Formula & Symmetry & Case & experimental value & Method & Remark & Result \\
\hline
BaAg$_2$SiSe$_4$ & I$\bar{4}$2m, no. 121 & +1.5% (001) biaxial strain, out-of-plane dimension fixed & unstrained BaAg2SiSe4 (tetragonal, I-42m): band gap 1.83 eV & LDA & - & computed band gap 0.0 eV \\
La$_4$Si$_2$O$_7$S$_3$ & I4$_1$/amd, no. 141 & vacancy on the O sublattice, site multiplicity 16, Wyckoff letter h, frac. coords 0 0.03 0.17 & - & r2SCAN with HSE06 band edges & further charges may be stable & zero-phonon transition energy for electron capture by the q = +1 defect 2.19 eV \\
Ba$_2$Zn$_3$F$_{10}$ & C2/m, no. 12 & - & - & r2SCAN & - & energy above the ground-state hull 0.0 meV atom⁻¹; E$_{coh}$ 4.41 eV/atom; ρ 5.37 g cm⁻³ \\
LaPtSi & P-6m2 & - & - & r2SCAN & - & D(E$_F$) 0.65 per eV per atom \\
LuAu$_4$In & Cmmm, no. 65 & - & - & WC & - & computed band gap 0.0 eV \\
Ba$_3$Ti$_2$Se$_6$ & I4/mmm, no. 139 & - & - & HSE06 & doubtful: the run may have ended in a false, metastable or unconverged electronic or spin state & net magnetic moment μ 0.1 μ_B/atom \\
wurtzite AlP & - & (0001) biaxial strain, ε = -1.5% & unstrained AlP (cubic, F-43m): density 2.4 g/cm³ (300 K) & PBEsol & - & lattice parameter a 3.801 angstrom; c-axis lattice parameter 6.388 angstrom; ρ 2.408 g cm⁻³; average nearest-neighbor distance 2.344 angstrom; minimum first-shell distance around P 2.344 angstrom; maximum distance from P to its first-shell neighbors 2.370 angstrom \\
ordered Zr$_{0.5}$Ti$_{0.5}$RhBi & Pm, no. 6 & - & - & r2SCAN shifted to the HSE06 gap & - & long-wavelength refractive index 4.22; electronic contribution to the dielectric constant 17.8; n at 589 nm 6.24; birefringence Δn at long wavelengths 0.009; refractive-index anisotropy at 589 nm 0.041; optical absorption edge at 1 μm⁻¹ (direct transitions only) 1.72 eV \\
Sr2ZnNi2(PO4)4 & P1 & - & - & r2SCAN+U & - & fully spin-polarised energy range at the top of the valence band 0.12 eV; opposite-spin CBM relative to the overall CBM 2.27 eV \\
Zn2O(CN2) & P-4m2 & - & - & r2SCAN+rVV10 & - & cell volume per atom 12 Å³ per atom \\
Cu$_3$Al (100)/PtSn$_2$ (111) & - & - & - & r2SCAN+rVV10 & - & W$_{sep}$ 1.72 J/m^2; shortest nearest-neighbour distance across the interface 2.62 angstrom; work function of the film minus that of the substrate 0.554 eV \\
Y$_2$NbIr$_4$Si$_3$ & P$\bar{4}$m2, no. 115 & - & - & r2SCAN & - & K$_0$ 191 GPa \\
Mo4S2TeSe5 & Pm & - & - & r2SCAN+rVV10 & - & directionally averaged hole effective mass (harmonic mean) 1.010 mₑ; isotropic shear modulus μ (Hill approximation) 34.66 GPa; isotropic Young's modulus in the Voigt–Reuss–Hill (VRH) scheme 84.32 GPa; mixing enthalpy with respect to Pmn21 Mo$_2$STe$_3$ and Pmn21 Mo$_2$SSe$_3$ 7.774 meV atom⁻¹; Hill-averaged Poisson ratio 0.216 \\
Fm-3m YP(100) on Pca21 Bi2MoO6(110) & - & - & - & r2SCAN+rVV10 & - & shortest nearest-neighbour distance across the interface 2.26 angstrom; interface dipole Δ -0.26 eV \\
CaGa$_2$S$_4$ & P2$_1$/c, no. 14 & Mg on the Ga site & - & the study of a defect (r2SCAN, along one configuration coordinate) & - & FWHM of the defect emission band at 300 K 0.51 eV; defect Huang-Rhys factor S 27.2 \\
Ca2ZnPAs & Cmc21 & - & - & LDA+U & - & computed band gap 0.8 eV \\
Ca$_4$Ni$_3$Bi$_8$ & P$\bar{4}$m2, no. 115 & - & - & r2SCAN+rVV10 & - & absorption cross section per unit volume of a small sphere in water from 400 to 700 nm 28 μm²/μm³; absorption cross section per unit volume of a small sphere in water from 700 to 1350 nm 5.4 μm²/μm³ \\
RhCuAuIn & Pmmm, no. 47 & - & - & HSE06 & - & computed band gap 0.0 eV \\
Mo$_2$IrPt & Pmmm, no. 47 & - & - & r2SCAN & - & D(E$_F$) 0.67 per eV per atom \\
Bi$_{12}$SiO$_{20}$ (100) on a cubic GaN (100) substrate & - & - & - & r2SCAN+rVV10 with HSE06 band edges & - & valence band offset of the film with respect to the substrate -0.17 eV \\
MgBe$_2$Se$_3$ & Cc, no. 9 & free carriers (electrons) & - & HSE06 + spin-orbit coupling & - & largest ratio of power factor to scattering time at 300 K 6.0 ×10¹⁰ W/(m K² s); largest ratio of power factor to scattering time at 600 K 20 ×10¹⁰ W/(m K² s); largest ratio of power factor to scattering time at 900 K 36 ×10¹⁰ W/(m K² s) \\
RbSnVCl$_6$ & P312, no. 149 & - & - & r2SCAN+U+rVV10 shifted to the HSE06 gap & - & long-wavelength refractive index 1.90; electronic contribution to the dielectric constant 3.61; n at 589 nm 1.34; birefringence Δn at long wavelengths 0.200; refractive-index anisotropy at 589 nm 0.656; optical absorption edge at 1 μm⁻¹ (direct transitions only) 1.82 eV \\
beta-Ga$_2$O$_3$ & C2/m, no. 12 & vacancy–In defect pair (V$_\text{Ga}$–In$_\text{Ga}$) & - & HSE06 & In_Ga–v_Ga can rearrange into a lower defect; the host may rearrange around v_Ga(-2); v_Ga can rearrange into a lower defect & pairing energy (E$_F$ at midgap, positive = bound) 0.18 eV \\
Mg$_2$CrGa$_3$ & Cmcm, no. 63 & - & - & r2SCAN & - & net magnetic moment μ 0.0 μ_B/atom \\
ordered CuIn$_{0.5}$Al$_{0.5}$SeS & C2, no. 5 & - & - & r2SCAN & - & m$_e$* 0.17 mₑ \\
hexagonal La (0001)/SrTiO$_3$ (100) & - & - & - & r2SCAN+rVV10 & this method failed a lab check: work of separation & W$_{sep}$ 1.22 J/m^2 \\
Pd3Se2 & R32 & at 10 GPa & - & HSEsol & - & cell volume per atom 17 Å³ per atom \\
Ba$_7$Ti$_2$Ta$_4$O$_{21}$ & R$\bar{3}$m, no. 166 & - & - & r2SCAN & - & single-axis rms displacement u$_{rms}$ (Ba, 298 K) 0.079 angstrom; single-axis rms displacement u$_{rms}$ (Ti, 298 K) 0.064 angstrom; single-axis rms displacement u$_{rms}$ (Ta, 298 K) 0.060 angstrom; single-axis rms displacement u$_{rms}$ (O, 298 K) 0.086 angstrom \\
La3ZnIn2 & P4/mmm & - & - & r2SCAN+SOC & - & average DOS within approximately ±0.2 eV of the Fermi level 0.800 states/eV per atom \\
FrSbBrF3 & P-1 & - & - & r2SCAN & - & energy separation between the two highest valence bands 0.05 eV \\
needle-like SrHfSe3 & Pnma & - & - & r2SCAN+rVV10 & - & EFG tensor eigenvalue V$_{zz}$ for Sr -3.10 ×10²¹ V/m²; asymmetry parameter of the electric field gradient at Sr 0.00; magnitude of the Sr quadrupole coupling constant 22.8 MHz; maximum strontium nuclear quadrupole resonance (NQR) frequency 3.81 MHz; EFG tensor eigenvalue V$_{zz}$ for Hf 4.72 ×10²¹ V/m²; asymmetry parameter of the electric field gradient at Hf 0.21 \\
ordered Ca$_4$Sb$_{0.5}$As$_{2.5}$ & I$\bar{4}$, no. 82 & - & - & r2SCAN+rVV10 & - & plasma frequency ω$_p$ 1.90 eV; root-mean-square Fermi velocity 2.20 ×10⁵ m/s; electrical resistivity times electron MFP 34.6 ×10⁻¹⁶ Ω m²; ω$_p$,min 1.87 eV; largest principal plasma frequency 1.92 eV; product of resistivity and electron mean free path along the most favourable axis 33.8 ×10⁻¹⁶ Ω m² \\